Computed values

Task: estimate the r²SCAN result for ZnCuSc (P-6m2).
Answer: quadrupole coupling size (Cu) 35.5 MHz, highest NQR line (Cu) 17.7 MHz, field gradient Vzz (Zn) 9.98 ×10²¹ V/m², field gradient's asymmetry (Zn) 0.00, quadrupole coupling size (Zn) 29.5 MHz and highest NQR line (Zn) 8.84 MHz

Task: estimate the r²SCAN result for PtPd2Ge4 (C2/m).
Answer: elastic constant (C46) 18.4 GPa